Computed values

Ba2PtAuZn6 [Fm-3m] | r2SCAN | volume-normalized absorption cross section of a small nanosphere in water (400–700 nm) 12 μm²/μm³ | volume-normalized absorption cross section of a small nanosphere in water (700–1350 nm) 6.3 μm²/μm³
Ca₂NiIr₃ [R3̄m] | r2SCAN | volume-normalized absorption cross section of a small nanosphere in water (400–700 nm) 14 μm²/μm³ | volume-normalized absorption cross section of a small nanosphere in water (700–1350 nm) 2.7 μm²/μm³
HfTiIrCu [F4̄3m] | r2SCAN | volume-normalized absorption cross section of a small nanosphere in water (400–700 nm) 18 μm²/μm³ | volume-normalized absorption cross section of a small nanosphere in water (700–1350 nm) 5.4 μm²/μm³
W2Ni5Pt5 [C2/m] | r2SCAN | volume-normalized absorption cross section of a small nanosphere in water (400–700 nm) 8.6 μm²/μm³ | volume-normalized absorption cross section of a small nanosphere in water (700–1350 nm) 2.7 μm²/μm³
ZrRuRhAl [F4̄3m] | r2SCAN | volume-normalized absorption cross section of a small nanosphere in water (400–700 nm) 11 μm²/μm³ | volume-normalized absorption cross section of a small nanosphere in water (700–1350 nm) 3.7 μm²/μm³
HfZrMoAu [P4mm] | r2SCAN | volume-normalized absorption cross section of a small nanosphere in water (400–700 nm) 12 μm²/μm³ | volume-normalized absorption cross section of a small nanosphere in water (700–1350 nm) 6.0 μm²/μm³
TlAgHgF₆ [P4₂nm] | r2SCAN | volume-normalized absorption cross section of a small nanosphere in water (400–700 nm) 4.0 μm²/μm³ | volume-normalized absorption cross section of a small nanosphere in water (700–1350 nm) 2.0 μm²/μm³
HfZr₃Sb₄ [R3] | r2SCAN | volume-normalized absorption cross section of a small nanosphere in water (400–700 nm) 12 μm²/μm³ | volume-normalized absorption cross section of a small nanosphere in water (700–1350 nm) 5.3 μm²/μm³